First-principles data

At the Boltzmann equation in PET-MAD, on a structure that the potential relaxed and DFT didn't level, monoclinic AgCuO2 (P2_1/c) (temperature: 300) (remark: without scattering by electrons) shows a κL along b at 300 K (BTE, MLIP) of 8.20 W m-1 K-1 and a lattice thermal conductivity along the c axis at 300 K (BTE, MLIP) of 12.62 W m-1 K-1.